Simulation summary

We ran r2SCAN with HSE06 band edges on Si on B's site in Cu2B2SeS3 (C2) (in the growth that favours it most) and found that its ΔH_f (E_F = E_VBM + E_g/2) is 1.76 eV.

We ran r2SCAN with HSE06 band edges on the Mo interstitial (Moᵢ) in trigonal YOF (in the growth that favours it most) (remark: further charges may be stable) and found that its ΔH_f (E_F = E_VBM + E_g/2) is 4.39 eV.

When S incorporated on the P sublattice (S_P) in P4 Ru1 Si4 (P1) (site 1a at 0.16 0.02 0.32, in the growth that favours it most) is calculated with r2SCAN with HSE06 band edges (remark: further charges may be stable), the ΔH_f (E_F = E_VBM + E_g/2) is 0.77 eV.